Simulation summary

Q: What does HSE06 + SOC give for the Al0.4375In0.5625As–AlSb0.5625As0.4375 heterointerface grown on Al0.4375In0.5625As(001)?
A: The electron barrier from the first layer into the second is 0.508 eV, the hole barrier from the first layer into the second is -0.285 eV, the theoretical first layer's gap is 1.286 eV and the theoretical second layer's gap is 1.509 eV.

Q: What does HSE06 + SOC give for the In₀.₁₈₇₅Al₀.₆₈₇₅Ga₀.₁₂₅N–Ga₀.₇₅Al₀.₂₅N heterointerface grown on GaN(10−10)?
A: The electron barrier from the first layer into the second is 0.072 eV, the theoretical first layer's gap is 3.734 eV and the theoretical second layer's gap is 3.620 eV.

Q: What does HSE06 + SOC give for ZnS0.5Te0.5/AlAs0.5P0.5 on GaAs0.71P0.29(110) (remark: this method failed a lab check: barrier for electrons)?
A: The electron barrier from the first layer into the second is -0.409 eV.

Task: estimate the HSE06 + SOC result for the AlP–Ga₀.₄₃₇₅Al₀.₅₆₂₅P heterointerface grown on Al₀.₅Ga₀.₅P(001).
Answer: electron barrier from the first layer into the second 0.271 eV, hole barrier from the first layer into the second -0.261 eV, theoretical first layer's gap 2.23 eV and theoretical second layer's gap 2.24 eV

Task: estimate the HSE06 + SOC result for the Ga₀.₁₂₅Al₀.₈₇₅As–AlSb₀.₁₂₅As₀.₈₇₅ heterointerface grown on GaAs(001).
Answer: electron barrier from the first layer into the second -0.117 eV, hole barrier from the first layer into the second -0.223 eV, theoretical first layer's gap 1.965 eV and theoretical second layer's gap 1.624 eV

Task: estimate the a dielectric-dependent hybrid + SOC result for the KNbO₃–Pb₀.₅Ba₀.₅SnO₃ heterointerface grown on PrScO₃(001) (remark: this method failed a lab check: barrier for electrons).
Answer: electron barrier from the first layer into the second 0.215 eV

Task: estimate the HSE06 + SOC result for the InAs–Ga₀.₄₃₇₅Al₀.₅₆₂₅Sb heterointerface grown on In₀.₆₈₇₅Ga₀.₃₁₂₅As(001).
Answer: electron barrier from the first layer into the second 1.17 eV, hole barrier from the first layer into the second -0.454 eV, theoretical first layer's gap 0.318 eV and theoretical second layer's gap 1.03 eV

Q: What does HSE06 + SOC give for the Ga₀.₁₈₇₅Al₀.₈₁₂₅P–Ga₀.₉₃₇₅Al₀.₀₆₂₅P heterointerface grown on Al₀.₆₂₅Ga₀.₃₇₅P(001)?
A: The electron barrier from the first layer into the second is 0.415 eV, the hole barrier from the first layer into the second is -0.464 eV, the theoretical first layer's gap is 2.239 eV and the theoretical second layer's gap is 2.191 eV.

Task: estimate the HSE06 + SOC result for Zn0.8125Mg0.1875Se/Zn0.875Mg0.125S on Zn0.6875Cd0.3125S(001).
Answer: electron barrier from the first layer into the second 0.155 eV, hole barrier from the first layer into the second 0.658 eV, theoretical first layer's gap 2.488 eV and theoretical second layer's gap 3.301 eV

Q: What does HSE06 + SOC give for the In₀.₅₆₂₅Ga₀.₄₃₇₅As₀.₂₅P₀.₇₅–Al₀.₁₈₇₅Ga₀.₈₁₂₅As₀.₅₆₂₅P₀.₄₃₇₅ heterointerface grown on GaAs(001)?
A: The electron barrier from the first layer into the second is 0.300 eV, the hole barrier from the first layer into the second is -0.00961 eV, the theoretical first layer's gap is 1.52 eV and the theoretical second layer's gap is 1.81 eV.

Task: estimate the HSE06 + SOC result for the In₀.₁₈₇₅Al₀.₈₁₂₅As₀.₆₈₇₅Sb₀.₃₁₂₅–AlSb₀.₅As₀.₅ heterointerface grown on InP(001).
Answer: electron barrier from the first layer into the second -0.032 eV, hole barrier from the first layer into the second -0.023 eV, theoretical first layer's gap 1.622 eV and theoretical second layer's gap 1.566 eV

Q: What does HSE06 + SOC give for the AlAs–Ga₀.₆₈₇₅In₀.₃₁₂₅P heterointerface grown on GaAs(001)?
A: The electron barrier from the first layer into the second is 0.133 eV, the hole barrier from the first layer into the second is -0.145 eV, the theoretical first layer's gap is 1.971 eV and the theoretical second layer's gap is 1.960 eV.

Task: estimate the HSE06 + SOC result for the GaSb₀.₁₂₅As₀.₈₇₅–Ga₀.₁₂₅Al₀.₈₇₅As heterointerface grown on GaAs(001).
Answer: electron barrier from the first layer into the second 0.182 eV, hole barrier from the first layer into the second 0.726 eV, theoretical first layer's gap 1.057 eV and theoretical second layer's gap 1.965 eV

Task: estimate the a dielectric-dependent hybrid + SOC result for the β-Ga₁.₂₅Al₀.₇₅O₃–β-AlGaO₃ heterointerface grown on β-AlGaO₃(010).
Answer: electron barrier from the first layer into the second 0.339 eV, theoretical first layer's gap 6.045 eV and theoretical second layer's gap 6.405 eV

Task: estimate the a dielectric-dependent hybrid + SOC result for NaTaO3/PbGeO3 on LaAlO3(001) (remark: this method failed a lab check: barrier for electrons).
Answer: electron barrier from the first layer into the second -2.219 eV

Q: What does HSE06 + SOC give for the Hg₀.₃₇₅Zn₀.₀₆₂₅Cd₀.₅₆₂₅Te–MgTe heterointerface grown on CdTe(001)?
A: The electron barrier from the first layer into the second is 1.46 eV, the hole barrier from the first layer into the second is 0.858 eV, the theoretical first layer's gap is 0.619 eV and the theoretical second layer's gap is 2.93 eV.

Q: What does HSE06 + SOC give for the Ga₀.₂₅In₀.₇₅As–GaSb heterointerface grown on GaSb(001)?
A: The electron barrier from the first layer into the second is 0.875 eV, the hole barrier from the first layer into the second is -0.479 eV, the theoretical first layer's gap is 0.194 eV and the theoretical second layer's gap is 0.589 eV.

Task: estimate the HSE06 + SOC result for In0.375Ga0.625As0.5625Sb0.4375/AlSb on GaSb(001).
Answer: electron barrier from the first layer into the second 1.014 eV, hole barrier from the first layer into the second 0.225 eV, theoretical first layer's gap 0.216 eV and theoretical second layer's gap 1.456 eV

Task: estimate the HSE06 + SOC result for the Ga₀.₄₃₇₅In₀.₅₆₂₅As–InP₀.₈₇₅As₀.₁₂₅ heterointerface grown on InP(001).
Answer: electron barrier from the first layer into the second 0.268 eV, hole barrier from the first layer into the second 0.365 eV, theoretical first layer's gap 0.601 eV and theoretical second layer's gap 1.23 eV

Q: What does HSE06 + SOC give for Hg0.0625Zn0.9375Te/CdS0.1875Se0.8125 on ZnTe(001)?
A: The electron barrier from the first layer into the second is -1.19 eV, the hole barrier from the first layer into the second is 0.883 eV, the theoretical first layer's gap is 1.78 eV and the theoretical second layer's gap is 1.47 eV.

Task: estimate the HSE06 + SOC result for the Ga₀.₉₃₇₅Al₀.₀₆₂₅N–Ga₀.₂₅Al₀.₇₅N heterointerface grown on Al₀.₅₆₂₅Ga₀.₄₃₇₅N(0001).
Answer: electron barrier from the first layer into the second 0.857 eV, theoretical first layer's gap 3.422 eV and theoretical second layer's gap 4.826 eV

Q: What does HSE06 + SOC give for the Ga₀.₂₅In₀.₇₅P–Ga₀.₃₇₅Al₀.₆₂₅As heterointerface grown on In₀.₁₂₅Ga₀.₈₇₅As(001)?
A: The electron barrier from the first layer into the second is 0.416 eV, the hole barrier from the first layer into the second is -0.111 eV, the theoretical first layer's gap is 1.594 eV and the theoretical second layer's gap is 1.898 eV.

Q: What does HSE06 + SOC give for Ge/Zn0.6875Mg0.3125Se on GaAs(110) (remark: this method failed a lab check: barrier for electrons)?
A: The electron barrier from the first layer into the second is 0.114 eV.

Task: estimate the HSE06 + SOC result for the AlP–Ga₀.₃₁₂₅Al₀.₆₈₇₅As heterointerface grown on GaAs(001).
Answer: electron barrier from the first layer into the second 0.605 eV, hole barrier from the first layer into the second -0.537 eV, theoretical first layer's gap 1.886 eV and theoretical second layer's gap 1.954 eV